Calculated properties

formula, symmetry, method, maximum spin moment within an atomic sphere [μB]
V2Pt9Ag, "P4/mmm, tetragonal", DFT-r2SCAN, 1.33
NpMn2Ge2, "I4/mmm, tetragonal", DFT-r2SCAN, 3.83
Ti8NiBi2, "C2/m, monoclinic", DFT-r2SCAN, 0.80
InCr3Te3, "P6_3/m, hexagonal", DFT-r2SCAN, 3.47
Li2Mn3I8, "R-3m, rhombohedral", r²SCAN+U+rVV10, 4.63
LiEu2Si3, "C2/m, monoclinic", DFT-r2SCAN, 6.79
MnV4O12, "C2, monoclinic", r²SCAN+U, 2.51
NiGa2O4 (nickel gallate), "R3m, rhombohedral", r²SCAN+U, 1.67